First-principles data

Compound; Space group; Case; Method; Remark; Result
Mg3HgSSe3; Amm2; -; SG4; -; formation enthalpy -0.9 eV per atom
BiMoO4; P21/c; -; r2SCAN+rVV10; -; "mass per unit volume 7.86 g cm⁻³; energy relative to the most stable decomposition products 40 meV per atom; cohesive energy of the solid 5.18 eV per atom; D(E_F) 0.16 per eV per atom"
Pt3B2; R-3c; Ga substituting for B, 1 in 16; DFT-r2SCAN; -; N(E) within ~0.4 eV of E_F 0.149 states/eV per atom
HfNi5; #65; using the HfPd5 cell parameters; DFT-HSE06; doubtful; minimum optical phonon frequency ω_min at the Γ point (imaginary modes negative) -394.7 cm^-1
La2PtCu3Ge4; #115; -; DFT-r2SCAN; -; "plasma energy ħω_p 4.18 eV; r.m.s. Fermi speed 5.84 ×10⁵ m/s; product of resistivity and mean free path 17.7 ×10⁻¹⁶ Ω m²; minimum plasma energy ħω_p 3.50 eV; highest plasma frequency ω_p in any direction 4.48 eV; best-axis ρλ 15.3 ×10⁻¹⁶ Ω m²"
Pt5Ga; C2/m; -; DFT-r2SCAN; -; volume 15 Å^3/atom
CoAsO4; #12; at 2 GPa; r2SCAN+D3(BJ); -; minimum optical phonon frequency ω_min at the Γ point (imaginary modes negative) 242.1 cm^-1
La3CuSiSe7; P63; F on Se's site, site 6c at 0.11 0.58 0.73; DFT-HSE06; -; "transition level (+/-) above E_v 1.88 eV; transition level (+/-) below E_c 0.39 eV"
Al2NP; #156; under biaxial strain of +1.6% in the (11-20) plane, other dimensions fixed; GAM; -; minimum optical phonon frequency ω_min at the Γ point (imaginary modes negative) 162.5 cm^-1
CeSBr3; #12; -; r2SCAN+U; -; "first-neighbor distance r(S–S) 1.98 Å; closest Ce–Br contact distance 2.83 Å"
RbCdBe2F8; #12; -; DFT-r2SCAN; -; "energy above the ground-state hull 44 meV per atom; cohesive energy of the solid 4.24 eV per atom; mass per unit volume 3.93 g cm⁻³"
In0.4375Al0.5625As/In0.5625Ga0.4375As0.9375Sb0.0625 on InP(001); -; -; HSE06 + spin-orbit coupling; -; "band offset CBM(In0.5625Ga0.4375As0.9375Sb0.0625) − CBM(In0.4375Al0.5625As) -0.634 eV; band offset VBM(In0.4375Al0.5625As) − VBM(In0.5625Ga0.4375As0.9375Sb0.0625) -0.378 eV; theoretical bandgap of In0.4375Al0.5625As 1.528 eV; theoretical bandgap of In0.5625Ga0.4375As0.9375Sb0.0625 0.516 eV"